r2SCAN+rVV10 predicts that CsNaPbCl6 in P312 has a volume of the unit cell (Z = 1) of 313.1 Å³. MS0 predicts that SrPbSSe in P4/mmm has a unit-cell volume (4 atoms) of 114.9 Å³. DFT-r2SCAN predicts that CuAgAl2Se2Te2 in P1 has a unit cell volume of 207.3 Å³ and a number of formula units Z of 1. r2SCAN+rVV10 gives Cs4Zn2SnGeTe8 in Cc a unit-cell volume of 2557 Å³ and a number of formula units Z of 4. DFT-PBEsol predicts that BaCuAs in P63/mmc has a unit cell volume (6 atoms) of 146.7 Å³. PBE+U predicts that CdCoMn4O8 in F-43m has a unit cell volume (Z = 4) of 665.3 Å³. PET-OMAD-S (machine-learned potential) predicts that sudburyite (PdSb) has a unit cell volume of 80.68 Å³ and a number of formula units Z of 2. DFT-r2SCAN gives Pd5Bi2Sb2 in C2/m a volume of the conventional unit cell (18 atoms) of 357.7 Å³. DFT (LDA) gives Ga2InN3 in P-3m1 a unit cell volume (Z = 2) of 122.4 Å³. DFT-r2SCAN predicts that β-Bi2Ti4O11 has a volume of the unit cell of 414.8 Å³ and a number of formula units Z of 2. rSCAN gives SrLaAu2P2 in P-3m1 a cell volume V (Z = 1) of 137.9 Å³ and a volume per atom of 22.98 Å³. DFT-r2SCAN gives Fe2SnSi3 in I4mm a unit-cell volume of 171.5 Å³ and a number of formula units Z of 2.